Simulation summary

formula  space group  theory  plasma energy ħω_p [eV]  Fermi velocity v_F (rms) [×10⁵ m/s]  product of electrical resistivity ρ and carrier mean free path λ [×10⁻¹⁶ Ω m²]  min. plasma freq. [eV]  largest intraband plasma frequency [eV]  resistivity × MFP along the best axis [×10⁻¹⁶ Ω m²]
Zr4InBi2 intermetallic  I-42d  r2SCAN  2.16  2.27  26.3  2.16  2.17  25.7